First-principles data

Task: estimate the r2SCAN meta-GGA result for Zn2AgBa (R3m).
Answer: states at the Fermi level 0.52 per eV per atom

Q: What does r2SCAN meta-GGA give for AuCuCa2P2 (P-6m2)?
A: The states at the Fermi level is 0.097 per eV per atom.

Q: What does r2SCAN meta-GGA give for CuIr3La2Sb4 (P-4m2)?
A: The states at the Fermi level is 0.42 per eV per atom.

Task: estimate the r2SCAN meta-GGA result for In2Pd5Sb (I4/mmm).
Answer: states at the Fermi level 0.42 per eV per atom

Task: estimate the r2SCAN meta-GGA result for InIrTi (C2/m).
Answer: states at the Fermi level 0.58 per eV per atom

Q: What does r2SCAN meta-GGA give for Sn2RhNiBa (I-4m2)?
A: The states at the Fermi level is 0.70 per eV per atom.

Task: estimate the r2SCAN meta-GGA result for Ba5Cu2In (I4/mcm).
Answer: states at the Fermi level 0.87 per eV per atom

Q: What does r2SCAN meta-GGA give for NiMn2 (Pnma)?
A: The states at the Fermi level is 0.38 per eV per atom.

Task: estimate the r2SCAN meta-GGA result for Al2GaZnYb (I4mm).
Answer: states at the Fermi level 0.35 per eV per atom

Q: What does r2SCAN meta-GGA give for Rh7Ca3B2 (R-3m)?
A: The states at the Fermi level is 0.62 per eV per atom.

Q: What does r2SCAN meta-GGA give for WFeRhPt (I-4m2)?
A: The states at the Fermi level is 0.41 per eV per atom.

Q: What does r2SCAN meta-GGA give for TaTi2HfN4 (P2/m)?
A: The states at the Fermi level is 0.41 per eV per atom.

Q: What does r2SCAN meta-GGA give for InRhY (Pnma)?
A: The states at the Fermi level is 0.51 per eV per atom.

Task: estimate the r²SCAN+rVV10 result for SnCoBa (P4/nmm).
Answer: states at the Fermi level 0.66 per eV per atom

Task: estimate the r2SCAN meta-GGA result for Nb3SrBa4O12 (Im-3m).
Answer: states at the Fermi level 0.26 per eV per atom

Q: What does r2SCAN meta-GGA give for Ni5Y2Si4 (Fmmm)?
A: The states at the Fermi level is 0.62 per eV per atom.

Task: estimate the r2SCAN meta-GGA result for PdPtZn (Cm).
Answer: states at the Fermi level 0.40 per eV per atom

Task: estimate the r²SCAN+U+rVV10 result for CuAgCs2Br4Cl2 (I4/mmm).
Answer: states at the Fermi level 0.090 per eV per atom

Q: What does r²SCAN+rVV10 give for In2MgCuTe4 (I-42m)?
A: The states at the Fermi level is 0.37 per eV per atom.

Task: estimate the r2SCAN meta-GGA result for Al9Mg2Y (R-3m).
Answer: states at the Fermi level 0.44 per eV per atom

Q: What does r2SCAN meta-GGA give for Ag2LiGe (Fm-3m)?
A: The states at the Fermi level is 0.24 per eV per atom.

Q: What does r2SCAN meta-GGA give for MoW8 (I4/mmm)?
A: The states at the Fermi level is 0.39 per eV per atom.

Q: What does r2SCAN meta-GGA give for TiCrGe (P-62m)?
A: The states at the Fermi level is 0.42 per eV per atom.

Task: estimate the r2SCAN meta-GGA result for Au2Co2Zr5 (Cmce).
Answer: states at the Fermi level 0.87 per eV per atom